At the PBEsol level, IrAu₃ (I4/mmm) shows an E_f of 0.37 eV atom⁻¹.
According to r2SCAN+rVV10, ordered In₀.₅Ga₁.₅S₃ (Cm) has an E_f of -0.77 eV atom⁻¹.